RaPdO3 (P6_3/mmc, hexagonal)
functional: HSE
calculated band gap: 3.05 eV